Calculated properties

formula, symmetry, method, remark, result
Sn3Bi, I-42d, PBEsol, -, volume of the unit cell 454.0 Å³; number of formula units Z 4
hexagonal Fe2Ge, -, HSE12, doubtful, cell volume 82.52 Å³; number of atoms in the cell 6
Na2LiI3Br6, C2/m, HSE06, -, volume of the conventional unit cell 863.8 Å³; number of atoms in the cell 24
Na3Hg5Sb, P63/mcm, r2SCAN, -, conventional cell volume (Z = 2) 456.7 Å³; volume per atom 25.37 Å³
rock-salt VC, Fm-3m, MS2, -, volume of the conventional unit cell 71.52 Å³; number of formula units Z 4
BaRh2Pb3, P6/mmm, r2SCAN, -, cell volume V 154.9 Å³; number of formula units Z 1; volume per atom 25.82 Å³
Y4MgPdZn2, R-3m, r2SCAN, -, "conventional cell volume (hexagonal axes, Z = 3) 559.9 Å³"
Li2Mn2O5, P-1, r2SCAN+U, -, unit cell volume 164.2 Å³; number of formula units Z 2; volume per atom 9.120 Å³
U2RuGa8, P4/mmm, HSE06, not the ground state; doubtful, unit-cell volume 207.5 Å³; number of formula units Z 1
MnAuNiIn, F-43m, PET-OMat-S (machine-learned potential), -, unit cell volume (16 atoms) 256.9 Å³; volume per atom 16.06 Å³
Pd2Ge3, P63/mmc, HSE06, -, cell volume 174.9 Å³; number of formula units Z 2
Al2PAs, P3m1, r2SCAN, -, conventional cell volume 86.96 Å³; number of formula units Z 1
Li2ZnO2, Cm, HSE06, -, volume of the unit cell (Z = 6) 294.9 Å³
SrCaTi2O6, Cmmm, r2SCAN, -, unit-cell volume 232.0 Å³; number of atoms in the cell 20
Ge5Si2C, Cmm2, HSEsol, -, unit cell volume 295.0 Å³; number of atoms in the cell 16
MgCd3HgSeTe4, Cm, PBEsol, -, volume of the unit cell 656.4 Å³; number of formula units Z 2; volume per atom 32.82 Å³